Computed values

GW (G0W0@PBE) predicts that AlSb (F-43m) has a computed Eg of 1.6 eV. As measured, AlSb (F-43m) has a band gap of 1.63 eV (300 K).

r²SCAN gives VIrBe₂ (F4̄3m, No. 216) a theoretical density of 9.65 g/cm3 and a cohesive energy (E_coh) of 5.29 eV per atom.

WC predicts that Zr2Hf2CN3 (I4/mmm) (remark: doubtful: it includes the strain energy of another functional's geometry) has a formation energy per atom of -1.9 eV per atom.

MS2 predicts that ordered Sc₀.₅In₀.₅N (P4/mmm, No. 123) (remark: doubtful) has a directionally averaged hole effective mass (harmonic mean) of 0.575 m_0.

r²SCAN gives YB₆ (Pm3̄m, No. 221) a V/N of 10 Å³ per atom.

r²SCAN predicts that TlGeI3 (R3m) has a theoretical density of 4.93 g/cm3, an energy above the convex hull of competing phases of 44 meV/atom and a cohesive energy (E_coh) of 2.39 eV per atom.

GGA-PBE gives LaBi(BO₃)₂ (Pc, No. 7) a formation energy per atom of -2.4 eV per atom.

r2SCAN+D3 predicts that NaBiO₂ (C2/c, No. 15) has a computed Eg of 1.4 eV.

HSE gives Y₂TiSiO₇ (Cm, No. 8) a computed minimum direct band gap of 6.28 eV.

GGA-PBEsol gives Tb₂Mg₇Ru (P4/mmm, No. 123) a theoretical density of 4.26 g/cm3 and a DOS(EF) of 0.43 per eV per atom.

GGA-PBEsol predicts that Sn2VSiGe4 (Pm) (on the lattice of Sn2PbSiGe4) has a magnetic moment of 0.1 Bohr magnetons per atom.

r²SCAN predicts that a 2D slab of In₃Al₃Se₄Te₂ has an electron effective mass of 0.27 m_0.

HSE gives TiO(SeO₄) (P2₁2₁2₁, No. 19) a computed Eg of 4.5 eV.

r²SCAN gives Mn₃CuAu (P4/nmm, No. 129) a magnetic moment of 0.0 Bohr magnetons per atom.

r²SCAN gives ordered GaP₀.₅Sb₀.₅ (P3m1, No. 156) a density of states within about 0.4 eV of the Fermi energy of 0.042 states/eV per atom.

r²SCAN predicts that Cs₂NaLaAs₂ (Ibam, No. 72) has a magnetic moment of 0.0 Bohr magnetons per atom.